tetragonal BaO2 (I4/mmm, tetragonal); DFT-r2SCAN (remark: doubtful); minimum first-shell distance around Ba: 2.683 angstrom
rhombohedral Ga2Se3 (R-3c, rhombohedral); DFT-PBEsol; elastic constant C44: 11.16 GPa; Poisson's ratio (Voigt–Reuss–Hill average): 0.381; polycrystalline P-wave velocity: 4.109 km s⁻¹; speed of sound (shear waves, polycrystal): 1.804 km s⁻¹; Debye temperature ΘD from the average sound velocity: 218.8 K
AlB2-type ZrB2 (P6/mmm, hexagonal), pressure: 7.5 GPa; DFT-PBEsol (remark: without LO-TO splitting); highest phonon wavenumber at q = 0 (without LO–TO splitting): 820 1/cm
Li2CoGe (F-43m); DFT-r2SCAN; mass density: 4.70 g/cc; E_coh: 3.11 eV/atom; total DOS at the Fermi energy: 0.32 per eV per atom
RhIrB2 (P-6m2); DFT-PBE; atomic volume: 10.4 Å³ per atom
B1 ScS; DFT-PBEsol; density of states N(E) averaged over approximately EF ± 0.4 eV: 0.508 states/eV per atom; arithmetic mean of the Voigt and Reuss shear moduli: 57.96 GPa; Young's modulus (Voigt–Reuss–Hill average): 148.1 GPa; elastic constant C11: 267.6 GPa; elastic constant C12: 32.35 GPa; elastic constant C44: 34.55 GPa
pyrite-type FeTe2; DFT (LDA); enthalpy of formation: -0.31 eV/atom [measured: FeTe2 (Pnnm): formation enthalpy = -17.2 kcal/mol (298 K)]
cubic Mn4SeS3 (P-43m, cubic); DFT-r2SCAN; maximum on-site magnetic moment: 4.13 Bohr magnetons; saturation magnetic polarisation Js: 0.00 T; energy change from FM to the most stable non-FM ordering: -182 meV per magnetic atom